{"formula": "hexagonal NiWP2", "sg": "P63/mmc", "xc": "SOGGA", "unit cell volume [Å³]": 104.5, "number of atoms in the cell": 8}
{"formula": "trigonal MgZnTe2", "sg": "P3m1", "xc": "GGA-PBEsol", "unit cell volume [Å³]": 122.4, "number of formula units Z": 1}
{"formula": "tetragonal Fe14CoPt", "sg": "I4/mmm", "xc": "GGA-PBEsol", "volume of the conventional unit cell (32 atoms) [Å³]": 364.5}
{"formula": "tetragonal ScTiGe", "sg": "P4/nmm", "xc": "r²SCAN", "unit cell volume (Z = 2) [Å³]": 111.3}
{"formula": "tetragonal Li2Zn", "sg": "I4/mmm", "xc": "GGA-PBE", "conventional cell volume [Å³]": 96.06, "number of atoms in the cell": 6}
{"formula": "AlN", "sg": "F-43m", "xc": "PET-OMat-S+D3(BJ) (machine-learned potential)", "cell volume V [Å³]": 83.50, "number of atoms in the cell": 8}
{"formula": "tetragonal Co2Ni3Ag", "sg": "P4/mmm", "xc": "GGA-PBEsol", "unit cell volume [Å³]": 68.84, "number of formula units Z": 1}
{"formula": "tetragonal PbTe2", "sg": "I4/mcm", "xc": "r²SCAN", "cell volume V (Z = 4) [Å³]": 405.7}
{"formula": "CaBiN", "sg": "Cmcm", "xc": "r2SCAN+rVV10", "unit cell volume (12 atoms) [Å³]": 265.1}
{"formula": "rhombohedral Rb3Au4", "sg": "R-3m", "xc": "r2SCAN+rVV10", "unit cell volume (hexagonal axes) [Å³]": 624.3, "number of atoms in the cell": 21, "volume per atom [Å³]": 29.73}
{"formula": "CoI3", "sg": "R-3", "xc": "r2SCAN+rVV10", "unit-cell volume (hexagonal axes, Z = 6) [Å³]": 743.7}
{"formula": "Ti5Fe", "sg": "P4/mmm", "xc": "LDA", "cell volume V (Z = 1) [Å³]": 87.95}
{"formula": "tetragonal TiOs2Si2", "sg": "I4/mmm", "xc": "GGA-PBE", "unit cell volume [Å³]": 155.1, "number of formula units Z": 2}
{"formula": "cubic FeW3", "sg": "Fm-3m", "xc": "MACE-MPA-0 (machine-learned potential)", "conventional cell volume (Z = 4) [Å³]": 240.2, "volume per atom [Å³]": 15.01}
{"formula": "thorite (ThSiO4)", "xc": "r²SCAN", "unit cell volume [Å³]": 323.6, "number of formula units Z": 4}
{"formula": "hexagonal CuSnBi", "sg": "P63mc", "xc": "PET-MAD-S 1.6 (machine-learned potential)", "unit-cell volume [Å³]": 146.5, "number of atoms in the cell": 6, "volume per atom [Å³]": 24.42}
{"formula": "tetragonal Pt2FePd5", "sg": "I4/mmm", "xc": "PET-OMat-S (machine-learned potential)", "volume of the unit cell (16 atoms) [Å³]": 240.3}
{"formula": "rhombohedral TiIrSi4", "sg": "R-3m", "xc": "PET-OMat-S (machine-learned potential)", "unit cell volume (hexagonal axes) [Å³]": 286.1, "number of formula units Z": 3}
{"formula": "tetragonal Hf3ScGe4Sb4", "sg": "I4mm", "xc": "GGA-PBEsol", "conventional cell volume [Å³]": 487.4, "number of atoms in the cell": 24}
{"formula": "tetragonal Zn5CrNi2O8", "sg": "P4/mmm", "xc": "r²SCAN", "unit cell volume (Z = 1) [Å³]": 154.2}
{"formula": "PdAsP", "sg": "P213", "xc": "r²SCAN", "unit-cell volume [Å³]": 203.8, "number of formula units Z": 4}
{"formula": "rhombohedral Zr2Nb2MoC5", "sg": "R-3m", "xc": "GGA-PBEsol", "unit cell volume (hexagonal axes, 30 atoms) [Å³]": 345.8}
{"formula": "monoclinic Cd3Sc3P3SeS2", "sg": "Cm", "xc": "HSE", "unit cell volume [Å³]": 628.8, "number of atoms in the cell": 24, "volume per atom [Å³]": 26.20}
{"formula": "trigonal BaGaBi", "sg": "P3m1", "xc": "r²SCAN", "unit-cell volume (Z = 1) [Å³]": 102.1}
{"formula": "tetragonal Hf4Ni4TlInSb2", "sg": "I-4", "xc": "PET-OMat-S+D3(BJ) (machine-learned potential)", "volume of the unit cell (Z = 2) [Å³]": 443.4}
{"formula": "Nb", "sg": "Im-3m", "xc": "GGA-PBE", "unit cell volume [Å³]": 36.23, "number of atoms in the cell": 2, "volume per atom [Å³]": 18.11}
{"formula": "monoclinic Ta2GaCl6", "sg": "C2/m", "xc": "rev-vdW-DF2", "unit cell volume (Z = 2) [Å³]": 415.3}
{"formula": "rhombohedral BaThP2", "sg": "R-3m", "xc": "r²SCAN", "unit cell volume (hexagonal axes) [Å³]": 360.5, "number of formula units Z": 3}
{"formula": "trigonal In4Al2PSb5", "sg": "P3m1", "xc": "r²SCAN", "unit cell volume [Å³]": 379.2, "number of formula units Z": 1}
{"formula": "rhombohedral La4Al3GaO12", "sg": "R-3", "xc": "MACE-MPA-0 (machine-learned potential)", "conventional cell volume (hexagonal axes) [Å³]": 684.7, "number of formula units Z": 3}
{"formula": "orthorhombic Fe2AsP", "sg": "Pmc21", "xc": "r²SCAN", "volume of the conventional unit cell [Å³]": 101.2, "number of formula units Z": 2}
{"formula": "orthorhombic MnIrZn4", "sg": "Cmcm", "xc": "r²SCAN", "unit cell volume (24 atoms) [Å³]": 330.5, "volume per atom [Å³]": 13.77}